Compound  Space group  Case  Method  Remark  Result
Pd2Sc2O7  Fd-3m  holes  r2SCAN + spin-orbit coupling  -  thermoelectric power (TEP) at 900 K with doping of 1e+18 per cubic centimetre 852 uV/K; thermoelectric power (TEP) at 900 K with doping of 1e+19 per cubic centimetre 656 uV/K; thermoelectric power (TEP) at 900 K with doping of 1e+20 per cubic centimetre 457 uV/K; thermoelectric power (TEP) at 900 K with doping of 1e+21 per cubic centimetre 260 uV/K
RuAsP  Pmn2<sub>1</sub>  conduction-band electrons  HSE06 + spin-orbit coupling  -  thermoelectric power (TEP) at 900 K with doping of 1e+18 per cubic centimetre -432 uV/K; thermoelectric power (TEP) at 900 K with doping of 1e+19 per cubic centimetre -449 uV/K; thermoelectric power (TEP) at 900 K with doping of 1e+20 per cubic centimetre -260 uV/K; thermoelectric power (TEP) at 900 K with doping of 1e+21 per cubic centimetre -108 uV/K
BaSr<sub>3</sub>Bi<sub>2</sub>O  I4mm  conduction-band electrons  HSE06 + spin-orbit coupling  -  thermoelectric power (TEP) at 900 K with doping of 1e+18 per cubic centimetre -346 uV/K; thermoelectric power (TEP) at 900 K with doping of 1e+19 per cubic centimetre -283 uV/K; thermoelectric power (TEP) at 900 K with doping of 1e+20 per cubic centimetre -126 uV/K
silinaite (NaLiSi<sub>2</sub>O<sub>5</sub>·2H<sub>2</sub>O)  -  hole-type charge carriers  HSE06 + spin-orbit coupling  -  thermoelectric power (TEP) at 900 K with doping of 1e+18 per cubic centimetre 823 uV/K; thermoelectric power (TEP) at 900 K with doping of 1e+19 per cubic centimetre 625 uV/K; thermoelectric power (TEP) at 900 K with doping of 1e+20 per cubic centimetre 426 uV/K; thermoelectric power (TEP) at 900 K with doping of 1e+21 per cubic centimetre 226 uV/K
LiAlCl<sub>4</sub> (lithium tetrachloroaluminate)  P2<sub>1</sub>/c  hole-type charge carriers  HSE06 + spin-orbit coupling  The holes are so heavy that they may hop rather than move in bands, which the calculation assumes  thermoelectric power (TEP) at 900 K with doping of 1e+18 per cubic centimetre 864 uV/K; thermoelectric power (TEP) at 900 K with doping of 1e+19 per cubic centimetre 666 uV/K; thermoelectric power (TEP) at 900 K with doping of 1e+20 per cubic centimetre 468 uV/K; thermoelectric power (TEP) at 900 K with doping of 1e+21 per cubic centimetre 269 uV/K
MgSeO<sub>4</sub> (magnesium selenate)  Cmcm  conduction-band electrons  HSE06 + spin-orbit coupling  -  thermoelectric power (TEP) at 900 K with doping of 1e+18 per cubic centimetre -550 uV/K; thermoelectric power (TEP) at 900 K with doping of 1e+19 per cubic centimetre -353 uV/K; thermoelectric power (TEP) at 900 K with doping of 1e+20 per cubic centimetre -169 uV/K
BaTe  Pm-3m  holes  HSE06 + spin-orbit coupling  -  thermoelectric power (TEP) at 900 K with doping of 1e+18 per cubic centimetre 660 uV/K; thermoelectric power (TEP) at 900 K with doping of 1e+19 per cubic centimetre 463 uV/K; thermoelectric power (TEP) at 900 K with doping of 1e+20 per cubic centimetre 273 uV/K; thermoelectric power (TEP) at 900 K with doping of 1e+21 per cubic centimetre 125 uV/K
Ag<sub>3</sub>TaTe<sub>4</sub>  P-43m  conduction-band electrons  r2SCAN + spin-orbit coupling  The undoped crystal's own electrons and holes change the coefficient by 10 μV/K or more up to 10¹⁸ per cm³ at 900 K, and the second set's often at heavier doping and lower temperature too. Those values hang on the gap, and on giving electrons and holes the same relaxation time. r2SCAN usually makes a gap too narrow. HSE06 gives these bands a gap of 1.75 eV  thermoelectric power (TEP) at 900 K with doping of 1e+18 per cubic centimetre -714 uV/K; thermoelectric power (TEP) at 900 K with doping of 1e+19 per cubic centimetre -536 uV/K; thermoelectric power (TEP) at 900 K with doping of 1e+20 per cubic centimetre -338 uV/K; thermoelectric power (TEP) at 900 K with doping of 1e+21 per cubic centimetre -146 uV/K